Simulation summary

crystal; symmetry; system; method; remark; result; measured
C10H6As4O4; Fmmm; -; r2SCAN; doubtful: it includes the strain energy of another functional's geometry; energy of formation -0.14 eV/atom; -
IrTeSe; P3m1; -; r2SCAN+rVV10; -; mean interband ε2 from 800 to 2500 nm 27; -
Cu2CdSnSe3S; Cm; negative charge carriers (e⁻); r2SCAN + SOC; The undoped crystal's own electrons and holes change the coefficient by 10 μV/K or more up to 10¹⁸ per cm³ at 300 K, up to 10¹⁹ at 600 K and up to 10¹⁹ at 900 K, and the second set's often at heavier doping and lower temperature too. Those values hang on the gap, and on giving electrons and holes the same relaxation time. r2SCAN usually makes a gap too narrow. HSE06 gives these bands a gap of 0.71 eV; highest power factor over relaxation time (with a coefficient of at least 100 microvolt per K, 300 K) 0.64 ×10¹⁰ W/(m K² s); -
Ca6Te2Se3; C2/m; -; HSE06; -; calculated band gap 0.90 eV; -
CsAu(110) (Pm-3m) on AlWO4(20-1) (C2/m); -; -; r2SCAN+rVV10; -; "work of separation 0.55 J/m²; shortest distance across 2.94 Å; interface dipole -3.01 eV"; -
P-3m1 Ti2O(10-10) on Imm2 SrSi6N8(100); -; -; r2SCAN+rVV10 with HSE06 band edges; this method failed a lab check: a barrier's change between two metals on one substrate; "electron barrier 1.13 eV; hole barrier 3.31 eV"; -
cubic BaF2; Fm-3m; -3% equibiaxial strain in (001); PBEsol; -; "density 5.218 g/cm³; mean distance to the nearest neighbour 2.629 Å; shortest distance from F to its first shell of neighbours 2.629 Å; longest distance from F to its first shell of neighbours 2.629 Å; strain normal to the (001) plane 2.932 %"; unstrained BaF2 (fluorite, Fm-3m): density = 4.88 g/cm³ (single crystal, theoretical (X-ray) density)
Tl3NpSe4; C2/c; -; r2SCAN+rVV10; -; "energy above hull 42 meV/atom; cohesive energy 3.71 eV/atom; density 8.15 g/cm³; formation energy with spin-orbit coupling -0.800 eV/atom"; -
Co(0001) (P6_3/mmc) on NbGa3(101) (I4/mmm); -; -; r2SCAN+rVV10; -; "work of separation 3.51 J/m²; shortest distance across 2.28 Å; contact potential 0.435 eV"; -
PrMgSn; Pnma; -; r2SCAN; 4f levels left out; states at Fermi level with spin-orbit coupling 0.40 per eV per atom; -
LiPtBi2; P-3m1; -; r2SCAN; -; "plasma frequency 5.27 eV; rms Fermi velocity 9.33 ×10⁵ m/s; resistivity times mean free path 17.1 ×10⁻¹⁶ Ω m²; lowest plasma frequency 3.91 eV; highest plasma frequency 5.84 eV; resistivity times mean free path along best axis 14.1 ×10⁻¹⁶ Ω m²"; -
LaYAg2; P4/mmm; -; r2SCAN; -; "reflectance (450 nm) 49 %; reflectance (550 nm) 45 %; reflectance (633 nm) 54 %; reflectance (650 nm) 55 %"; -